Computed values

* Sr3Fe2O5 (Immm): r²SCAN+U and HSE06 frequency of the most intense IR-active phonon 318 cm-1, IIR of the strongest band 1715 km/mol, total intensity of the IR-active modes 6296 km/mol, highest longitudinal-optic (LO) polar mode frequency 651 cm-1
* barium copper vanadium fluoride Ba2Cu2VF12 (P-1, no. 2): r²SCAN+U and HSE06 frequency of the most intense IR-active phonon 531 cm-1, IIR of the strongest band 779 km/mol, total intensity of the IR-active modes 4886 km/mol, highest longitudinal-optic (LO) polar mode frequency 696 cm-1
* cinnabar-type HgSe: r²SCAN+rVV10 and r²SCAN frequency of the most intense IR-active phonon 71 cm-1, IIR of the strongest band 63.1 km/mol, total intensity of the IR-active modes 274 km/mol, highest longitudinal-optic (LO) polar mode frequency 231 cm-1; vs measured: HgSe (zinc blende, F-43m): zone-centre LO phonon 174 cm⁻¹ (298 K, resonance Raman scattering)
* Sr4SeS3 (C2/m): r²SCAN+rVV10 and r²SCAN frequency of the most intense IR-active phonon 187 cm-1, IIR of the strongest band 722 km/mol, total intensity of the IR-active modes 2488 km/mol, highest longitudinal-optic (LO) polar mode frequency 279 cm-1
* strontium copper fluoride SrCuF5 (C2/c, no. 15): r²SCAN and HSE06 frequency of the most intense IR-active phonon 559 cm-1, IIR of the strongest band 488 km/mol, total intensity of the IR-active modes 1955 km/mol, highest longitudinal-optic (LO) polar mode frequency 639 cm-1
* calcium indium bromide CaInBr3 (Cmcm, no. 63): r²SCAN+rVV10 and r²SCAN frequency of the most intense IR-active phonon 180 cm-1, IIR of the strongest band 212 km/mol, total intensity of the IR-active modes 809 km/mol, highest longitudinal-optic (LO) polar mode frequency 248 cm-1
* GeI2 (R-3m, no. 166): r²SCAN+rVV10 and r²SCAN frequency of the most intense IR-active phonon 63 cm-1, IIR of the strongest band 756 km/mol, total intensity of the IR-active modes 803 km/mol, highest longitudinal-optic (LO) polar mode frequency 188 cm-1
* barium yttrium copper selenide BaYCuSe3 (Cmcm, no. 63): r²SCAN+rVV10 and r²SCAN frequency of the most intense IR-active phonon 150 cm-1, IIR of the strongest band 473 km/mol, total intensity of the IR-active modes 1340 km/mol, highest longitudinal-optic (LO) polar mode frequency 244 cm-1
* KNaTeO3·3H2O (P31c): r2SCAN frequency of the most intense IR-active phonon 3375 cm-1, IIR of the strongest band 3031 km/mol, total intensity of the IR-active modes 14271 km/mol, highest longitudinal-optic (LO) polar mode frequency 3428 cm-1
* Ca2MgBi2 intermetallic (Cmc2_1, no. 36): r²SCAN+rVV10 and r²SCAN frequency of the most intense IR-active phonon 142 cm-1, IIR of the strongest band 380 km/mol, total intensity of the IR-active modes 1372 km/mol, highest longitudinal-optic (LO) polar mode frequency 263 cm-1
* C4Ca2FeMgO12 (P-1, no. 2): r²SCAN+U and HSE06 frequency of the most intense IR-active phonon 1413 cm-1, IIR of the strongest band 5446 km/mol, total intensity of the IR-active modes 15190 km/mol, highest longitudinal-optic (LO) polar mode frequency 1582 cm-1
* NiO24P6Sn2Ti3 (R3, no. 146): r²SCAN+U and HSE06 frequency of the most intense IR-active phonon 982 cm-1, IIR of the strongest band 6420 km/mol, total intensity of the IR-active modes 48501 km/mol, highest longitudinal-optic (LO) polar mode frequency 1258 cm-1